At the r2SCAN level, thortveitite (Sc₂Si₂O₇) [C2/m] shows a wavenumber of the most intense Raman band of 422 cm⁻¹, a % of total integrated Raman intensity in the dominant peak of 18, a scattering efficiency of the most intense Raman band of 31 ×10⁻⁹ per cm per sr, a total Raman scattering efficiency of 170 ×10⁻⁹ per cm per sr and a ⟨ε_∞⟩ of 3.33.